Mg4Ir2GaSi (space group P-6m2) by DFT (r2SCAN) → DOS at EF with SOC 0.46 per eV per atom
La5Ir2Au2 (space group Cmce) by DFT (r2SCAN) → DOS at EF with SOC 0.90 per eV per atom
CaAg6Sn6 (space group Immm) by DFT (r2SCAN) → DOS at EF with SOC 0.33 per eV per atom
TiNb2AuN (space group P4/mmm) by DFT (r2SCAN) → DOS at EF with SOC 0.51 per eV per atom
MnNiPt6 (space group P4/mmm) by DFT (r2SCAN) → DOS at EF with SOC 0.95 per eV per atom, cohesive energy with SOC 5.11 eV/atom
PdIn6Sb2 (space group P-62m) by r2SCAN+rVV10 → DOS at EF with SOC 0.36 per eV per atom
Ba2CuZrTe5 (space group Cmc21) by r2SCAN+rVV10 → DOS at EF with SOC 0.36 per eV per atom
Zr2NiSn (space group P21/m) by DFT (r2SCAN) → DOS at EF with SOC 0.72 per eV per atom
RhPdSn2 (space group Pmc21) by DFT (r2SCAN) → DOS at EF with SOC 0.31 per eV per atom
CaZnSn (space group P63/mmc) by DFT (r2SCAN) → DOS at EF with SOC 0.10 per eV per atom
Pd5Pt (space group Cmmm) by DFT (r2SCAN) → DOS at EF with SOC 1.63 per eV per atom
Hf3RuPd2 (space group P4/mmm) by DFT (r2SCAN) → DOS at EF with SOC 0.54 per eV per atom
Bi2Sn4Se7 (space group C2/m) by r2SCAN+rVV10 → DOS at EF with SOC 0.08 per eV per atom
Rh3Ir5 (space group P4/mmm) by DFT (r2SCAN) → DOS at EF with SOC 0.97 per eV per atom, cohesive energy with SOC 5.99 eV/atom
La4Cu2Sn5 (space group C2/m) by DFT (r2SCAN) → DOS at EF with SOC 0.36 per eV per atom
Sn4Sb3Se (space group Cmmm) by r2SCAN+rVV10 → DOS at EF with SOC 0.36 per eV per atom
MnIr2 (space group Pnma) by DFT (r2SCAN) → DOS at EF with SOC 0.72 per eV per atom, cohesive energy with SOC 5.59 eV/atom
Y3Rh9Si2Sb3 (space group P-62m) by DFT (r2SCAN) → DOS at EF with SOC 0.44 per eV per atom
Zr5Bi3S (space group P63/mcm) by DFT (r2SCAN) → DOS at EF with SOC 0.46 per eV per atom
AgAuSb4 (space group P2/m) by r2SCAN+rVV10 → DOS at EF with SOC 0.45 per eV per atom
Y2RhAuGa4 (space group Amm2) by DFT (r2SCAN) → DOS at EF with SOC 0.37 per eV per atom
BaCuZnSn2 (space group I-4m2) by DFT (r2SCAN) → DOS at EF with SOC 0.33 per eV per atom
Ta4Fe5Zn (space group P4/mmm) by DFT (r2SCAN) → DOS at EF with SOC 0.54 per eV per atom, cohesive energy with SOC 5.48 eV/atom
YZrBi (space group I4/mmm) by r2SCAN+rVV10 → DOS at EF with SOC 0.81 per eV per atom
Ru2HfGe (space group Fm-3m) by DFT (r2SCAN) → DOS at EF with SOC 0.013 per eV per atom
ordered PdTe1.5Se0.5 (space group C2/m) by r2SCAN+rVV10 → DOS at EF with SOC 0.43 per eV per atom
GdPaMn4Si4 (space group P4/mmm) by DFT (r2SCAN) → DOS at EF with SOC 0.56 per eV per atom
FePt2 (space group Cmcm) by DFT (r2SCAN) → DOS at EF with SOC 0.52 per eV per atom, cohesive energy with SOC 5.22 eV/atom
Cs4PuF10 (space group I4/m) by DFT (r2SCAN) → DOS at EF with SOC 0.57 per eV per atom
ScMn6Sn6 (space group P6/mmm) by DFT (r2SCAN) → DOS at EF with SOC 0.55 per eV per atom
Sr4Pt2Zn3 (space group C2/m) by DFT (r2SCAN) → DOS at EF with SOC 0.52 per eV per atom
Y5AsTe4 (space group I4/mmm) by r2SCAN+rVV10 → DOS at EF with SOC 0.40 per eV per atom